With HSE, we obtain for LiBeAlO₃ (space group P6₃mc) a calculated band gap of 8.85 eV. Calculations on Al₂PAs (space group P3m1) (under biaxial strain of -2.4% in the (112̄0) plane) with GGA-PBEsol yield a lowest optical phonon at the zone centre (negative if imaginary) of 74.50 cm⁻¹, a mean lattice thermal conductivity at 300 K of 40.88 W/(m K), a lattice thermal conductivity across the c axis at 300 K of 45.30 W/(m K), a lattice thermal conductivity along the c axis at 300 K of 32.05 W/(m K) and a mean lattice thermal conductivity at 300 K with a single isotope of each element of 40.88 W/(m K). With MEAM (force field), we obtain for hcp Li a shear modulus (Hill average) of 5.31 GPa, a Young's modulus (Hill average) of 14.12 GPa, an elastic constant C11 of 20.75 GPa, an elastic constant C12 of 11.94 GPa, an elastic constant C13 of 6.34 GPa and an elastic constant C33 of 33.61 GPa. Experimentally, Li (Im-3m) has a Young's modulus of 12 GPa. Experimentally, Li (phase not stated) has a shear modulus of 4.2 GPa (83 K, low reliability). With r²SCAN, we obtain for HfV₂N₃ (space group P3̄m1) a formation energy of -1.33 eV/atom. Calculations on NiAs-type VP (non-spin-polarized) with r²SCAN yield a formation energy of -0.89 eV/atom. When VP (P63/mmc) is measured, the formation enthalpy is -255.2 kJ/mol (298 K). With GGA-PBEsol, we obtain for HfSnS₄ (space group I4̄) a hole mass (harmonic mean over directions) of 0.985 m_e, a shear modulus (Hill average) of 6.78 GPa, a Young's modulus (Hill average) of 16.92 GPa, an elastic constant C11 of 17.32 GPa and an elastic constant C12 of 2.58 GPa. Calculations on Rb₂Cd₂Si₂O₇ (space group P3̄1m) with r²SCAN yield a mean mass of the heavier carrier of 2.25 mₑ and a ratio of the heavier carrier's mean mass to the lighter one's of 5.48. With GGA-PBEsol, we obtain for Mo2NP (space group P-6m2) a density of 8.280 g/cm³, a mean distance to the nearest neighbour of 2.258 Å, a lattice constant a of 2.989 Å, a lattice constant c of 6.142 Å and a mean distance from the N site to its 6 nearest neighbours of 2.203 Å.